At the r²SCAN level, Co4AlGe (Pmc21) shows a density of states at the Fermi energy of 0.56 per eV per atom.